DFT results

r2SCAN meta-GGA gives FeCoAl3 [P4/mmm, #123] a unit cell volume (10 atoms) of 138.3 Å³.

r²SCAN+rVV10 predicts that InGa3(BO3)4 [R-3, #148] has a unit-cell volume (hexagonal axes) of 537.6 Å³ and a number of formula units Z of 3.

PET-OMat-S (machine-learned potential) predicts that HgCdSSe [P63mc] has a unit cell volume of 227.5 Å³ and a number of formula units Z of 2.

SevenNet-l3i5 (machine-learned potential) gives W2B [I4/mcm] a conventional cell volume of 149.9 Å³, a number of formula units Z of 4 and a volume per atom of 12.49 Å³.